| Compound | Symmetry | Theory | Result |
|---|---|---|---|
| CaPtZn11 | C2/m | r2SCAN | elastic modulus c44 67.7 GPa; elastic modulus c55 38.1 GPa; elastic modulus c66 26.0 GPa; elastic modulus c15 -3.9 GPa; elastic modulus c25 1.2 GPa; elastic modulus c35 6.7 GPa |
| C17H12FNO | P-1 | r2SCAN+rVV10 | elastic modulus c11 28.5 GPa; elastic modulus c12 11.8 GPa; elastic modulus c13 6.2 GPa; elastic modulus c22 15.0 GPa; elastic modulus c23 6.5 GPa; elastic modulus c33 28.2 GPa |